formula & symmetry & method & remark & result \\
\hline
RbKAu2S6 & C2 & r2SCAN+rVV10 & - & cell volume V 526.0 Å³; number of formula units Z 2 \\
Ba2TlSn & P4/mmm & r2SCAN & - & volume of the unit cell 154.1 Å³; number of formula units Z 1; volume per atom 38.53 Å³ \\
Ba3Cd4Au4 & Immm & SevenNet-0 (machine-learned potential) & - & conventional cell volume (Z = 2) 624.1 Å³ \\
Ga15Sn8NbO32 & P1 & r2SCAN & - & unit cell volume 849.5 Å³; number of formula units Z 1; volume per atom 15.17 Å³ \\
YF3 & Pm-3m & PBEsol & - & cell volume V (4 atoms) 80.29 Å³ \\
RuIrNiSi6 & P3m1 & PBE & - & conventional cell volume (9 atoms) 133.0 Å³ \\
Hf3Br2Cl4 & P3m1 & r2SCAN+D3(BJ) & - & cell volume 199.5 Å³; number of formula units Z 1 \\
In2SeTe & Cm & PBE+D3(BJ) & - & cell volume 257.9 Å³; number of formula units Z 2 \\
spinel CdCr2Se4 & - & vdW-DF2 & - & unit-cell volume (56 atoms) 1393 Å³ \\
MnCu3 & Pm-3m & PBE & not the ground state & conventional cell volume 51.11 Å³; number of atoms in the cell 4 \\
Ba2ZrSnO6 & Fm-3m & SevenNet-0 (machine-learned potential) & - & unit cell volume (40 atoms) 600.3 Å³ \\
LiPbCl3 & R3c & r2SCAN+rVV10 & - & cell volume (hexagonal axes) 710.7 Å³; number of formula units Z 6 \\
Zr3Au3Cu2 & P-62m & PET-OMAD-S (machine-learned potential) & - & conventional cell volume (Z = 1) 139.5 Å³ \\
VO2F & P2/c & r2SCAN+rVV10 & - & unit cell volume (32 atoms) 472.3 Å³; volume per atom 14.76 Å³ \\
Ag2CuAsSe4 & C2 & PBEsol & - & volume of the unit cell 379.0 Å³; number of atoms in the cell 16 \\
GaTe & R3m & r2SCAN+D3(BJ) & - & cell volume (hexagonal axes) 364.2 Å³; number of formula units Z 6 \\